Simulation summary

LaPdIn3 [I4mm] by DFT (PBEsol) → electron-phonon resistivity at 300 K 31.1 μΩ·cm
NiAs-type CuSn [P63/mmc] by PBEsol+SOC → electron-phonon resistivity at 300 K 5.6 μΩ·cm
ScPdIn2 [P4/mmm] by DFT (PBEsol) → electron-phonon resistivity at 300 K 23.3 μΩ·cm
Ru4Al3Si [Pmmm] by DFT (PBEsol) → electron-phonon resistivity at 300 K 8.0 μΩ·cm
WSn [P6/mmm] by DFT (r2SCAN) → electron-phonon resistivity at 300 K 22.0 μΩ·cm
NiCu2Al3 [Cmmm], at the lattice parameters of PtCu2Al3 by DFT (PBEsol) → electron-phonon resistivity at 300 K 9.8 μΩ·cm
NbSiC2 [P63mc] by DFT (PBEsol) → electron-phonon resistivity at 300 K 42.7 μΩ·cm
ordered W0.75Mo0.25 [P2/m] by DFT (r2SCAN) → electron-phonon resistivity at 300 K 5.4 μΩ·cm
Zr3Rh2PdZn3 [P-62m] by DFT (r2SCAN) → electron-phonon resistivity at 300 K 68.0 μΩ·cm
Na2Au3Sn5 [Cmc21] by DFT (r2SCAN) → electron-phonon resistivity at 300 K 51.7 μΩ·cm
W2RuPt [Cmmm] by DFT (r2SCAN) → electron-phonon resistivity at 300 K 10.4 μΩ·cm
Rh2CoSn [I4/mmm] by DFT (PBEsol) → electron-phonon resistivity at 300 K 10.0 μΩ·cm